First-principles data

double perovskite tricalcium tungstate, La_Ca center, Wyckoff position 4e (0.23, 0.06, 0.74), at the chemical potential limit most favorable to the defect
functional: r2SCAN with HSE06 band edges
remark: further charges may be stable
E_form (EF at midgap): -1.31 eV

silver magnesium scandium fluoride (Ag₂MgScF₇) (space group #44)
functional: DFT-r2SCAN
V/N: 14 Å³ per atom

Ba₂MgWO₆(100) [Fm3̄m] deposited on YCuS₂(100) [Pnma]
functional: r2SCAN+rVV10
separation work: 0.916 J m⁻²
shortest nearest-neighbour distance across the interface: 2.25 Å
interface dipole Δ: -2.02 eV

magnesium zinc chromium oxide (Mg₃₀ZnCrO₃₂) (space group #123)
functional: r2SCAN+U
remark: the magnetic order is undecided
magnetization M: 0.1 Bohr magnetons per atom

RbCoAsCl6 (space group C2)
functional: r2SCAN+U+rVV10
electron density-of-states effective mass: 17 m₀
effective density of states for electrons at T = 300 K: 1.7e+21 cm^-3
energy of the next same-spin conduction band above the lowest conduction band: 0.59 eV
separation between Ec↑ and Ec↓: 0.79 eV
mh: 6.0 m₀
density-of-states mass md* for holes: 4.5 m₀

KBa7Sr7Gd(O2)16 (space group P1)
functional: DFT-HSE06
calculated Eg: 4.7 eV

InSb₂S₄I (space group #12)
functional: r2SCAN+rVV10
convex hull distance ΔE_hull: 35 meV atom⁻¹
cohesion energy: 3.21 eV per atom
ρ: 5.00 g/cm^3
ΔHf (incl. SOC): -0.447 eV per atom

Sb2AsS2, neutral Sb vacancy (3-fold site) in a sheet, 30-atom cell, from the pure elements
functional: r2SCAN+SOC
remark: doubtful: it includes the strain energy of another functional's geometry
defect formation energy: 2.1 eV

CaGe3S4 (space group Cmcm)
functional: r2SCAN shifted to the HSE06 gap
n(0): 3.37
high-frequency relative permittivity: 11.4
index of refraction at 589 nm: 4.18
optical birefringence (λ → ∞): 0.540
refractive-index anisotropy at 589 nm: 0.682
energy at which direct absorption first reaches 1 per micrometre: 1.14 eV

scandium rhodium germanide (ScRhGe) (space group #189)
functional: DFT-r2SCAN
resistivity–mean free path product along the worst axis: 88.1 ×10⁻¹⁶ Ω m²

YAsTe (space group #62)
functional: r2SCAN+rVV10
minimum As–As interatomic distance: 2.60 Å
Y–As nearest-neighbor distance: 2.99 Å
Y–Te nearest-neighbor distance: 3.11 Å

EuSnF7 (space group P21/c)
functional: DFT-r2SCAN
μ_0M_s: 0.51 T

gold tin arsenide (AuSn₂As) (space group #166)
functional: DFT-r2SCAN
electronic density of states N(EF) with SO coupling: 0.31 per eV per atom

La₃CoIn₃Sn₂ intermetallic (space group #189)
functional: DFT-r2SCAN
elastic stiffness C11: 99.4 GPa
elastic stiffness C12: 35.3 GPa
elastic stiffness C13: 41.0 GPa
elastic stiffness C33: 114 GPa
elastic stiffness C44: 54.2 GPa

beta-silicon nitride (space group #176), (Oᵢ + Al_Si) complex
functional: DFT-HSE06
transition level ε(+/0) measured from the VBM: 0.06 eV
transition level ε(+/0) measured down from the CBM: 5.71 eV
transition level ε(0/−) measured from the VBM: 0.71 eV
transition level ε(0/−) measured down from the CBM: 5.06 eV

CuMn3I8 (space group C2/m)
functional: r2SCAN+U+rVV10
electronic density of states N(EF) with SO coupling: 0.26 per eV per atom

Y₄Te₂SeS₄ (space group #12)
functional: r2SCAN+rVV10
ratio of bulk to shear moduli (K/G): 1.93
speed of longitudinal sound waves: 4.65 km s⁻¹
vt: 2.57 km s⁻¹
mean sound velocity vm: 2.86 km s⁻¹
Debye temperature (ΘD): 286 K
minimum lattice thermal conductivity κ_min: 0.61 W/(m·K)

La2Cu2O5 (space group Ima2)
functional: DFT-HSE06
calculated Eg: 1.7 eV

amorphous Al₀.₅₄Y₀.₃₂Sr₀.₁₄O₁.₄₃
functional: r2SCAN with HSE06's shift
remark: a learned potential made the glass
calculated optical band gap (Tauc): 5.50 eV
index of refraction at 633 nm: 1.778

Ti₄Nb₃Al intermetallic (space group #123)
functional: DFT-r2SCAN
zz component of the Ti electric-field-gradient tensor in its principal axis system: -0.88 ×10²¹ V/m²
electric field gradient asymmetry η at the titanium nucleus: 0.11
magnitude of e²qQ/h at the Ti site: 5.24 MHz
highest pure quadrupole resonance frequency of titanium: 1.12 MHz
zz component of the Al electric-field-gradient tensor in its principal axis system: 0.02 ×10²¹ V/m²

rubidium copper ruthenium fluoride (RbCuRuF₆) (space group #15)
functional: DFT-r2SCAN
zz component of the Rb electric-field-gradient tensor in its principal axis system: -3.73 ×10²¹ V/m²
electric field gradient asymmetry η at the rubidium nucleus: 0.26
magnitude of e²qQ/h at the Rb site: 12.0 MHz
highest pure quadrupole resonance frequency of rubidium: 6.09 MHz
zz component of the Cu electric-field-gradient tensor in its principal axis system: -19.2 ×10²¹ V/m²
electric field gradient asymmetry η at the copper nucleus: 0.33

cobalt iron sulfide (CoFeS₃) (space group #36)
functional: DFT-r2SCAN
d ln μ/d ln V of the magnetic moment μ: 5.48
modulus of hydrostatic compression: 127 GPa

ZrCO₄ (space group #2)
functional: r2SCAN+rVV10
magnetization M: 0.0 Bohr magnetons per atom

Ti3N2F2 (space group R-3m), (0001) surface
functional: DFT-r2SCAN
WF: 4.1 eV